Computed values

Calculations on La<sub>3</sub>Pt<sub>2</sub>Au<sub>4</sub> [C2/m, #12] with r²SCAN yield an electronic density of states at the Fermi level N(E<sub>F</sub>) of 0.54 per eV per atom.